Fe2SBr2 (Ibam, No. 72) | r2SCAN+rVV10 | formation energy per atom: -0.61 eV/atom
AgBr3 (R-3m, No. 166) | vdW-DF-cx (remark: doubtful: it relaxed to a cell whose proportions differ from the given one's by over 8%) | V/N: 29.5 Å^3/atom
C12H12Br2CuN2O3 (P-1) | r2SCAN+rVV10 | total magnetic moment per atom: 0.00 Bohr magnetons per atom
TaNb3Mn2 (Fmm2, No. 42) | r2SCAN | Ta–neighbour distance averaged over the 15 closest atoms: 3.035 Å